DFT results

CaFe₂SiP (I4mm, no. 107); GGA-PBEsol; softest optical mode frequency at q = 0 (negative if unstable): 208.5 cm^-1
barium carbonate (Imm2, no. 44); GGA-PBEsol; softest optical mode frequency at q = 0 (negative if unstable): 67.56 cm^-1
Y₃CuPbS₇ (P6₃, no. 173); GGA-PBEsol; softest optical mode frequency at q = 0 (negative if unstable): 51.58 cm^-1
Rh₃PtAl₄ (Pmmm, no. 47), at 6 GPa; GGA-PBEsol; softest optical mode frequency at q = 0 (negative if unstable): 102.3 cm^-1
Sc3SnTe2 (Immm); GGA-PBEsol; softest optical mode frequency at q = 0 (negative if unstable): 56.82 cm^-1
FrKI₂ (R3̄m, no. 166); BEEF-vdW; softest optical mode frequency at q = 0 (negative if unstable): 40.91 cm^-1
Sn2Si3C3 (Pm), +1% biaxial strain in the (100) plane; r²SCAN; softest optical mode frequency at q = 0 (negative if unstable): 73.99 cm^-1
Ir2B (Pnnm); GGA-PBEsol; softest optical mode frequency at q = 0 (negative if unstable): -74.26 cm^-1
Re₂GaC (R3m, no. 160); HISS; softest optical mode frequency at q = 0 (negative if unstable): -277.9 cm^-1
Ca2MgNBi (P4/mmm), on the lattice of Ca2MgNSb; PET-OMat-S (machine-learned potential); softest optical mode frequency at q = 0 (negative if unstable): 77.84 cm^-1
Mg2Zn3Se4Te (R3m), -1.2% uniaxial strain along [1-100]; SevenNet-l3i5 (machine-learned potential); softest optical mode frequency at q = 0 (negative if unstable): 28.22 cm^-1
dimolybdenum nitride (R3̄m, no. 166); r²SCAN; softest optical mode frequency at q = 0 (negative if unstable): 128.1 cm^-1
ordered GaP₀.₄As₀.₆ (I4̄m2, no. 119); PET-OMat-S (machine-learned potential); softest optical mode frequency at q = 0 (negative if unstable): 60.46 cm^-1
HfNb₂N (P4/nmm, no. 129), +3% biaxial strain in the (001) plane; GGA-PBEsol; softest optical mode frequency at q = 0 (negative if unstable): 76.03 cm^-1
MgAlGaSnAs₄ (I4̄, no. 82), at 3 GPa; N12; softest optical mode frequency at q = 0 (negative if unstable): 69.53 cm^-1
ordered Hg₀.₅Zn₀.₅Te (I4̄2d, no. 122), at 4.5 GPa; Stillinger-Weber (force field); softest optical mode frequency at q = 0 (negative if unstable): 58.37 cm^-1
KIrSe₂ (P3̄m1, no. 164); PBEsol0; softest optical mode frequency at q = 0 (negative if unstable): 100.0 cm^-1
Ni₃O₈ (R3̄, no. 148); SevenNet-l3i5 (machine-learned potential) (remark: not the ground state); softest optical mode frequency at q = 0 (negative if unstable): 116.2 cm^-1
TiBiSe₂ (P6̄m2, no. 187); LDA; softest optical mode frequency at q = 0 (negative if unstable): 37.61 cm^-1
Ga₂AlN₂P (Imm2, no. 44), +1% biaxial strain in the (100) plane; r²SCAN; softest optical mode frequency at q = 0 (negative if unstable): 156.8 cm^-1
LaAg4In (F-43m); MACE-MPA-0 (machine-learned potential); softest optical mode frequency at q = 0 (negative if unstable): 50.53 cm^-1
Sb₂Se₂Te (R3̄m, no. 166); HSE06+D3; softest optical mode frequency at q = 0 (negative if unstable): 45.56 cm^-1
Y₃Zn₂CdIn₆ (C2/m, no. 12), +2% uniaxial strain along [010]; GGA-PBEsol; softest optical mode frequency at q = 0 (negative if unstable): 44.22 cm^-1
Sr₃VPO₈ (R3m, no. 160); GGA-PBEsol; softest optical mode frequency at q = 0 (negative if unstable): -74.09 cm^-1
titanium dioxide (Pna2₁, no. 33), on the lattice of GeO2; HSE; softest optical mode frequency at q = 0 (negative if unstable): 66.68 cm^-1
CuAu-ordered copper indium sulfide, +1% biaxial strain in the (100) plane; r²SCAN; softest optical mode frequency at q = 0 (negative if unstable): 66.76 cm^-1
Cu2HgGeSSe3 (Cm), at 2 GPa; PET-OMat-S (machine-learned potential); softest optical mode frequency at q = 0 (negative if unstable): 26.53 cm^-1
RaBiO₂I (Cmcm, no. 63); r²SCAN; softest optical mode frequency at q = 0 (negative if unstable): 53.33 cm^-1
Sc₂S (P4/nmm, no. 129), +1.5% biaxial strain in the (100) plane; vdW-DF2; softest optical mode frequency at q = 0 (negative if unstable): 96.44 cm^-1
Pb₄SSe₂Te (P4/mmm, no. 123), +1% biaxial strain in the (001) plane; GGA-PBEsol; softest optical mode frequency at q = 0 (negative if unstable): -59.98 cm^-1
LiNbOsPb (F4̄3m, no. 216); rev-vdW-DF2; softest optical mode frequency at q = 0 (negative if unstable): 145.9 cm^-1
PbSnS₂ (C2/m, no. 12); GGA-PBEsol; softest optical mode frequency at q = 0 (negative if unstable): 38.31 cm^-1